DFT results

At the r2SCAN + SOC level, Ti2Mn2Ir2AlSi [#115] shows a Mn orbital moment for magnetization along the b axis of 0.014 μ_B, an Ir orbital moment for magnetization along the b axis of 0.003 μ_B and an orbital contribution to the Ir magnetic moment with spins oriented along the c axis of -0.001 μ_B.
At the r2SCAN + SOC level, V4FePt5 [#123] shows an orbital moment μL of Fe for spins parallel to the a axis of 0.065 μ_B.
At the r2SCAN + SOC level, CoPt3 [#194] shows an orbital moment μL of Pt for spins parallel to the a axis of 0.081 μ_B.
According to r2SCAN + SOC, MnRhAs [#129] has an orbital contribution to the Rh magnetic moment with spins oriented along the c axis of 0.011 μ_B, an orbital contribution to the As magnetic moment with spins oriented along the c axis of 0.001 μ_B and an orbital moment μL of As for spins parallel to the a axis of 0.003 μ_B.
At the r2SCAN + SOC level, Hf2FePd9 [P4/mmm] shows an orbital moment μL of Fe for spins parallel to the a axis of 0.060 μ_B.
According to r2SCAN + SOC, Co2NiRh [#139] has an orbital contribution to the Co magnetic moment with spins oriented along the c axis of 0.081 μ_B, an orbital moment μL of Co for spins parallel to the a axis of 0.082 μ_B and an orbital moment μL of Ni for spins parallel to the a axis of 0.047 μ_B.
According to r2SCAN + SOC, Ti3VRh2 [#123] has a m_orb(V) for M ∥ [1 −1 0] of -0.013 μ_B.
At the r2SCAN + SOC level, YCo2Sb2 [#139] shows an orbital contribution to the Co magnetic moment with spins oriented along the c axis of 0.055 μ_B and an orbital moment μL of Co for spins parallel to the a axis of 0.037 μ_B.
According to r2SCAN + SOC, CrTa3Se6 [#182] has an orbital contribution to the Cr magnetic moment with spins oriented along the c axis of 0.012 μ_B, an orbital contribution to the Se magnetic moment with spins oriented along the c axis of 0.002 μ_B, a m_orb(Cr) for M ∥ [120] of 0.041 μ_B and a m_orb(Se) for M ∥ [120] of 0.004 μ_B.
According to r2SCAN + SOC, Ti2FeGa [P4/mmm] has an orbital moment μL of Ti for spins parallel to the a axis of -0.010 μ_B.
At the r2SCAN + SOC level, L12 FeNi3 [Pm-3m] shows an orbital moment μL of Fe for spins parallel to the a axis of 0.045 μ_B and an orbital moment μL of Ni for spins parallel to the a axis of 0.041 μ_B.
According to r2SCAN + SOC, Co2TiGa [Fm-3m] has an orbital contribution to the Co magnetic moment with spins oriented along the c axis of 0.036 μ_B and an orbital moment μL of Co for spins parallel to the a axis of 0.038 μ_B.
According to r2SCAN + SOC, NiRh2Pt [#99] has an orbital contribution to the Ni magnetic moment with spins oriented along the c axis of 0.052 μ_B.
At the r2SCAN + SOC level, Fe3Ni2Pd [#65] shows an orbital contribution to the Ni magnetic moment with spins oriented along the c axis of 0.040 μ_B and an orbital moment μL of Ni for spins parallel to the a axis of 0.042 μ_B.
At the r2SCAN + SOC level, VMoCr2 [#225] shows an orbital moment μL of V for spins parallel to the a axis of -0.022 μ_B, an orbital moment μL of Mo for spins parallel to the a axis of -0.012 μ_B and an orbital moment μL of Cr for spins parallel to the a axis of -0.009 μ_B.
At the r2SCAN + SOC level, Zr2VNi [#123] shows an orbital contribution to the V magnetic moment with spins oriented along the c axis of -0.033 μ_B and an orbital moment μL of V for spins parallel to the a axis of -0.035 μ_B.
According to r2SCAN + SOC, Nb6MnRu [I4/mmm] has an orbital contribution to the Ru magnetic moment with spins oriented along the c axis of 0.015 μ_B and an orbital moment μL of Ru for spins parallel to the a axis of 0.009 μ_B.
At the r2SCAN + SOC level, TaCoAl [#63] shows a Co orbital moment for magnetization along the b axis of 0.055 μ_B and an orbital contribution to the Co magnetic moment with spins oriented along the c axis of 0.046 μ_B.
According to r2SCAN + SOC, Ni2RuRh3 [#70] has an orbital contribution to the Ni magnetic moment with spins oriented along the c axis of 0.039 μ_B.